DFT results

lanthanum(III) molybdate (La2Mo3O12) (C2/c, monoclinic) | r²SCAN | vibrational entropy at 50 K: 39 J/(mol K) | vibrational entropy at 100 K: 119 J/(mol K) | vibrational entropy at 200 K: 267 J/(mol K) | vibrational entropy at 298 K: 384 J/(mol K) | vibrational entropy at 600 K: 634 J/(mol K) | vibrational entropy at 1000 K: 838 J/(mol K) [expt.: standard entropy = 390 J/(mol K) (monoclinic)]
Na$_{3}$Ca$_{3}$AlSb$_{4}$ (P6$_{3}$mc, hexagonal) | r2SCAN+rVV10 | vibrational entropy at 50 K: 62 J/(mol K) | vibrational entropy at 100 K: 169 J/(mol K) | vibrational entropy at 200 K: 326 J/(mol K) | vibrational entropy at 298 K: 428 J/(mol K) | vibrational entropy at 600 K: 615 J/(mol K) | vibrational entropy at 1000 K: 755 J/(mol K)
Heusler Ru$_{2}$HfSn (Fm-3m, cubic) | r²SCAN | vibrational entropy at 50 K: 8.4 J/(mol K) | vibrational entropy at 100 K: 38.0 J/(mol K) | vibrational entropy at 200 K: 91.2 J/(mol K) | vibrational entropy at 298 K: 128.0 J/(mol K) | vibrational entropy at 600 K: 195.6 J/(mol K) | vibrational entropy at 1000 K: 246.0 J/(mol K)
MgGa$_{2}$Te$_{2}$Se$_{2}$ (P1, triclinic) | r2SCAN+rVV10 | vibrational entropy at 50 K: 42.0 J/(mol K) | vibrational entropy at 100 K: 104.3 J/(mol K) | vibrational entropy at 200 K: 200.2 J/(mol K) | vibrational entropy at 298 K: 263.9 J/(mol K) | vibrational entropy at 600 K: 382.2 J/(mol K) | vibrational entropy at 1000 K: 471.1 J/(mol K)
tristrontium uranate (Sr3UO6) (P2$_{1}$/c, monoclinic) | r²SCAN | vibrational entropy at 50 K: 26 J/(mol K) | vibrational entropy at 100 K: 80 J/(mol K) | vibrational entropy at 200 K: 182 J/(mol K) | vibrational entropy at 298 K: 261 J/(mol K) | vibrational entropy at 600 K: 419 J/(mol K) | vibrational entropy at 1000 K: 543 J/(mol K)
Cs6Cr2O7 (P21/c) | r2SCAN+U | vibrational entropy at 50 K: 105 J/(mol K) | vibrational entropy at 100 K: 236 J/(mol K) | vibrational entropy at 200 K: 416 J/(mol K) | vibrational entropy at 298 K: 538 J/(mol K) | vibrational entropy at 600 K: 778 J/(mol K) | vibrational entropy at 1000 K: 963 J/(mol K)
AlWO$_{4}$ (P2$_{1}$/c, monoclinic) | r2SCAN+U | vibrational entropy at 50 K: 3.6 J/(mol K) | vibrational entropy at 100 K: 16.8 J/(mol K) | vibrational entropy at 200 K: 53.4 J/(mol K) | vibrational entropy at 298 K: 90.0 J/(mol K) | vibrational entropy at 600 K: 175.2 J/(mol K) | vibrational entropy at 1000 K: 247.2 J/(mol K)
perovskite rubidium manganese trifluoride (RbMnF3) | r2SCAN+U | vibrational entropy at 50 K: 15.5 J/(mol K) | vibrational entropy at 100 K: 51.5 J/(mol K) | vibrational entropy at 200 K: 113.0 J/(mol K) | vibrational entropy at 298 K: 156.5 J/(mol K) | vibrational entropy at 600 K: 239.5 J/(mol K) | vibrational entropy at 1000 K: 302.0 J/(mol K)